- plumboselite (Pb$_3$O$_2$(SeO$_3$)): r2SCAN+rVV10 conventional cell volume 690.1 Å³, number of atoms in the cell 36
- Sn1 Y4 Zn3 in #166: r2SCAN meta-GGA cell volume V (hexagonal axes, 24 atoms) 567.8 Å³
- Hf5 Mo1 Si4 in #83: r2SCAN meta-GGA unit cell volume (Z = 1) 172.4 Å³
- Nb3 Ta1 W3 in #63: PET-MAD-S 1.6 (machine-learned potential) volume of the conventional unit cell (Z = 4) 480.0 Å³
- Cs1 Sb1 Se3 in #2: optB86b-vdW unit cell volume (10 atoms) 340.9 Å³
- Sr2PbSe3 in P-3m1: DFT (PBEsol) cell volume (Z = 1) 176.4 Å³
- CsSnSeS2 in P-1: r2SCAN+rVV10 unit cell volume 310.9 Å³, number of atoms in the cell 10, volume per atom 31.09 Å³
- HgZn2SeTe2 in P2: DFT (PBEsol) unit cell volume 151.1 Å³, number of atoms in the cell 6